With r2SCAN meta-GGA, we obtain for Tl2BaCeF8 in Pmmm an energy above hull (E_hull) of 25 meV per atom, a crystal binding energy relative to isolated atoms of 4.79 eV/atom, a density of 6.15 g cm⁻³ and a formation energy with SOC of -3.327 eV/atom.
With r2SCAN meta-GGA, we obtain for LiSrY2(BO3)3 in P321, No. 150 an energy above hull (E_hull) of 0.0 meV per atom, a crystal binding energy relative to isolated atoms of 6.67 eV/atom and a density of 3.79 g cm⁻³.
Calculations on Sr2NiHfO6 in Fm-3m, No. 225 with r2SCAN+U yield an energy above hull (E_hull) of 64 meV per atom, a density of 7.06 g cm⁻³ and a formation energy with SOC of -2.742 eV/atom.
Calculations on MgSeO3·2H2O in P2_1/c, No. 14 with r2SCAN meta-GGA yield an energy above hull (E_hull) of 0.0 meV per atom, a crystal binding energy relative to isolated atoms of 3.92 eV/atom and a density of 2.92 g cm⁻³.
With r2SCAN meta-GGA, we obtain for In3GaO6 in Ia-3 an energy above hull (E_hull) of 39 meV per atom, a crystal binding energy relative to isolated atoms of 4.58 eV/atom and a density of 6.91 g cm⁻³.
Calculations on BiTiRuO6 in P312 with r2SCAN meta-GGA yield an energy above hull (E_hull) of 0.0 meV per atom, a crystal binding energy relative to isolated atoms of 5.27 eV/atom, a density of 6.63 g cm⁻³ and a formation energy with SOC of -1.848 eV/atom.
With r2SCAN meta-GGA, we obtain for SrGaO(BO3) in Pccn, No. 56 an energy above hull (E_hull) of 0.0 meV per atom, a crystal binding energy relative to isolated atoms of 5.87 eV/atom and a density of 3.87 g cm⁻³.
Calculations on elpasolite Rb2NaFeF6 with r2SCAN+U yield an energy above hull (E_hull) of 0.0 meV per atom and a density of 4.01 g cm⁻³.